First-principles data

In4Ca2Si3Ge (space group Cm) was studied in PBEsol, where its unit cell volume equals 476.6 Å³ and its number of formula units Z equals 2. Within MACE-MPA-0 (machine-learned potential), TaAl (space group P4/mmm) is found to have a cell volume V of 33.33 Å³ and a number of atoms in the cell of 2. Ba2As (space group Fm-3m) was studied in r²SCAN-L, where its cell volume V (Z = 4) equals 479.0 Å³. Within PET-OMat-S (machine-learned potential), Cd6Ba5 (space group P-6m2) is found to have a unit cell volume (11 atoms) of 410.7 Å³. Within PBE, AlGa5N6 (space group P31m) is found to have a cell volume of 138.8 Å³ and a number of atoms in the cell of 12. YLa2Ca (space group R-3m) was studied in r²SCAN, where its unit cell volume (hexagonal axes) equals 455.8 Å³ and its number of atoms in the cell equals 12. Sr5Ge2N6 (space group C2/c) was studied in r²SCAN, where its cell volume (Z = 4) equals 910.0 Å³. Within r²SCAN+D4, Ge3I4Br2 (space group P21/c) is found to have a cell volume of 2548 Å³, a number of formula units Z of 8 and a volume per atom of 35.39 Å³. Within HSE06, Na4GaBr5 (space group I4/m) is found to have a conventional cell volume of 560.5 Å³ and a number of formula units Z of 2. ZnYMgCa (space group F-43m) was studied in r²SCAN, where its volume of the conventional unit cell (Z = 4) equals 414.6 Å³ and its volume per atom equals 25.91 Å³. Within PBEsol, KRb2Cs2F5 (space group P42/m) is found to have a unit-cell volume of 463.4 Å³ and a number of formula units Z of 2. Within r²SCAN+rVV10, TiZrPb4O12 (space group Cmmm) is found to have a unit cell volume (36 atoms) of 472.0 Å³. magnesium aluminium oxide spinel (space group Fd-3m) was studied in r²SCAN+D3(BJ)-ATM, where its cell volume V (Z = 8) equals 525.0 Å³. Within r²SCAN+D3(BJ), Ga2In2S3Te (space group P3m1) is found to have a unit cell volume of 209.7 Å³, a number of formula units Z of 1 and a volume per atom of 26.21 Å³. Within PBE, ZrAg2BaTe4 (space group Cmm2) is found to have a unit cell volume of 572.7 Å³ and a number of atoms in the cell of 16. Be4Ba4Ge19 (space group I-43m) was studied in r²SCAN, where its volume of the conventional unit cell equals 1145 Å³ and its number of atoms in the cell equals 54. Within r²SCAN, CuPtMo5Nb (space group Pmm2) is found to have a cell volume (8 atoms) of 122.7 Å³. GaSc3C (space group P63/mmc) was studied in PBEsol, where its unit cell volume equals 174.6 Å³ and its number of atoms in the cell equals 10. Within r²SCAN, TlPt2Ba5 (space group I4/mcm) is found to have a conventional cell volume (Z = 4) of 1198 Å³. AlCdCl4 (space group P-1) was studied in HSE06+D3, where its volume of the conventional unit cell equals 320.9 Å³, its number of formula units Z equals 2 and its volume per atom equals 26.74 Å³. SnAlAgSe4 (space group I-4) was studied in PBEsol+D3(BJ), where its unit cell volume (14 atoms) equals 347.4 Å³. Within LDA, KC (space group I41/acd) is found to have a unit-cell volume (Z = 16) of 774.9 Å³. Cu(H2PO2)2 (space group P21/c) was studied in r²SCAN+rVV10, where its cell volume equals 225.7 Å³ and its number of atoms in the cell equals 22. SnAmRa2O6 (space group Fm-3m) was studied in r²SCAN, where its unit cell volume (Z = 4) equals 638.4 Å³. Mg4TeO7 (space group R3) was studied in PET-OMAD-S (machine-learned potential), where its conventional cell volume (hexagonal axes, 36 atoms) equals 437.6 Å³. Within vdW-DF-cx, GaBr3 (gallium bromide) (space group P21/c) is found to have a volume of the unit cell (Z = 4) of 521.3 Å³. Within r²SCAN, Al4Ga2La (space group Cmmm) is found to have a unit cell volume (14 atoms) of 268.9 Å³ and a volume per atom of 19.21 Å³. MgAgF3 (space group R-3c) was studied in HSE06, where its cell volume (hexagonal axes, Z = 6) equals 366.3 Å³. Within r²SCAN+rVV10, LiScTe2 (space group P-3m1) is found to have a cell volume (4 atoms) of 102.2 Å³. GaInSb2 (space group Ima2) was studied in PET-MAD-S 1.6 (machine-learned potential), where its unit-cell volume equals 1023 Å³ and its number of formula units Z equals 8. In2AuAg3Ba3 (space group Cm) was studied in PBEsol, where its unit cell volume (Z = 2) equals 515.7 Å³. CrRb3F6 (space group Fm-3m) was studied in PBE+U, where its unit cell volume (Z = 4) equals 782.4 Å³.